## Sm(SeO3)Cl (Pnma, orthorhombic), substitutional cerium impurity at the samarium site (Ce_{Sm})
HSE06 results
remark: 4f levels left out
(+/0) level relative to the valence band maximum: 1.65 eV
(+/0) level's depth below the conduction band minimum: 4.39 eV
(0/2−) level relative to the valence band maximum: 4.81 eV
(0/2−) level's depth below the conduction band minimum: 1.23 eV
(2−/3−) level relative to the valence band maximum: 5.56 eV
(2−/3−) level's depth below the conduction band minimum: 0.48 eV

## Sr3Cu2Cd2P4 (P-3m1, trigonal)
r2SCAN results
CBM effective mass: 0.62 mₑ

## YSc2CuAl3Ge2 (010) (Amm2, orthorhombic), 5.9 Å film
PBEsol results
γ_surf: 1.36 J/m2

## Na2PaSnTe4 (P2/m, monoclinic)
r2SCAN+rVV10 results
mean Bader atomic volume of sodium: 10.3 Å^3
mean Bader atomic volume of protactinium: 23.6 Å^3
mean Bader atomic volume of tin: 25.1 Å^3
mean Bader atomic volume of tellurium: 47.0 Å^3

## YZrONS (P-3m1)
r2SCAN results
formation enthalpy: -2.73 eV/atom

## Ag3In8Ga (I4/mmm, tetragonal)
r2SCAN results
spectral bandwidth of optical hyperbolicity: 0.00 eV
CIE 1976 a,b chroma: 1
lightness L*: 93
colour coordinate a*: -1
CIELAB b*: 1
smallest eigenvalue of the plasma frequency tensor: 6.58 eV

## Ca7NiIr2O12 (R32, rhombohedral)
r2SCAN+U results
Ni spin moment magnitude (with SOC): 1.67 μB

## SrTeO3 (P21/c, monoclinic), free holes
HSE06 + SOC results
absolute Seebeck coefficient S(T = 600 K) at doping level N = 1e+18 cm⁻³: 802 uV/K
absolute Seebeck coefficient S(T = 600 K) at doping level N = 1e+19 cm⁻³: 603 uV/K
absolute Seebeck coefficient S(T = 600 K) at doping level N = 1e+20 cm⁻³: 405 uV/K
absolute Seebeck coefficient S(T = 600 K) at doping level N = 1e+21 cm⁻³: 204 uV/K